Crystal; Symmetry; System; Theory; Computed bandgap [eV]
(100)-oriented Ga2AlP3 surface; C2, no. 5; thickness t = 11.6 Å; HSE06@PBE; 1.90
K3SeO4F; P-43m; on the lattice of K3TeO4F; MS2; 4.62